Simulation summary

r2SCAN+SOC gives ordered In0.4Al0.6As in I-4m2 a unit cell volume (20 atoms) of 498.8 Å³ and a volume per atom of 24.94 Å³. DFT-LDA predicts that CdGeBr4 in C2/m has a unit cell volume of 327.9 Å³ and a number of formula units Z of 2. HSE06 hybrid DFT gives CoCu4FeTa2 in Cmmm a unit cell volume (16 atoms) of 202.0 Å³. GGA-PBE gives Hf2Pt2Sn in P4/mbm a unit cell volume (Z = 2) of 196.0 Å³. GGA-PBEsol predicts that Ba2MoO4 in I4/mmm has a unit cell volume (14 atoms) of 211.4 Å³. GGA-PBE gives CrNb2O6 in P42/mnm a unit cell volume of 203.8 Å³ and a number of atoms in the cell of 18. r2SCAN meta-GGA predicts that black P2Zn has a unit cell volume (24 atoms) of 470.9 Å³. r2SCAN meta-GGA predicts that ScW5 in Cmmm has a unit cell volume of 196.6 Å³ and a number of atoms in the cell of 12. r2SCAN meta-GGA gives CeRu2Si2 in I4/mmm a unit cell volume of 169.3 Å³ and a number of atoms in the cell of 10. r2SCAN meta-GGA gives BiTl7 in I4/mmm a unit cell volume of 489.6 Å³ and a number of formula units Z of 2. rev-vdW-DF2 gives MoO3-II a unit cell volume of 102.1 Å³ and a number of formula units Z of 2. r2SCAN meta-GGA gives AcBiLi2RbSb in C2/m a unit cell volume (24 atoms) of 792.5 Å³ and a volume per atom of 33.02 Å³. HSE06 hybrid DFT gives Ga2PbPt2 in P63/mmc a unit cell volume of 193.3 Å³ and a number of atoms in the cell of 10. GGA-PBE gives Nb4Ru in I4/m a unit cell volume of 171.7 Å³ and a number of atoms in the cell of 10. GGA-PBEsol gives AlInP2 in P3m1 a unit cell volume of 91.21 Å³ and a number of formula units Z of 1. MACE-MPA-0 (machine-learned potential) gives La4LiS8Y in I-4 a unit cell volume (Z = 2) of 640.6 Å³. r2SCAN+rVV10 predicts that AlAuS2 in R-3m has a unit cell volume (hexagonal axes) of 229.2 Å³, a number of atoms in the cell of 12 and a volume per atom of 19.10 Å³. TPSS predicts that monoclinic Ga2S3 has a unit cell volume (20 atoms) of 449.7 Å³. optB86b-vdW predicts that SrAgZn2Si2 in P-3m1 has a unit cell volume of 115.6 Å³ and a number of atoms in the cell of 6. rVV10 gives CdSSeSn in R3m a unit cell volume (hexagonal axes) of 359.3 Å³ and a number of formula units Z of 3. GAM predicts that MgHg3Se2Te2 in Cmm2 has a unit cell volume of 558.3 Å³, a number of formula units Z of 2 and a volume per atom of 34.89 Å³. GGA-PBE gives Li3SbTe4 in I-42m a unit cell volume of 524.4 Å³ and a number of atoms in the cell of 16. r2SCAN+rVV10 gives P2Ru2Se in P-3m1 a unit cell volume of 79.40 Å³ and a number of atoms in the cell of 5. r2SCAN meta-GGA predicts that AlCuMgO3 in R3m has a unit cell volume (hexagonal axes, Z = 3) of 181.3 Å³.